ordered ZnIn0.5Ga0.5Cl3 [C2/c, #15] by r²SCAN+rVV10 -> energy above hull (E_hull) 70 meV per atom, cohesive energy E_c 2.87 eV/atom, calculated density 3.54 g/cm³
AgNbO3/BiGa0.25Sc0.75O3 on SrTiO3(001) by a dielectric-dependent hybrid with spin–orbit coupling (remark: this method failed a lab check: barrier for electrons) -> CBO (BiGa0.25Sc0.75O3 relative to AgNbO3) 1.349 eV
Ga2 Mn2 Sn1 [C2/m, #12] by r2SCAN -> D(E_F) with spin-orbit interaction 0.34 per eV per atom
Nb3 Ni1 Se6(10-10) surface [P6322, #182], top layer a half-occupied layer of Nb2Se4, then NiNb2Se4 by r2SCAN -> work function 5.31 eV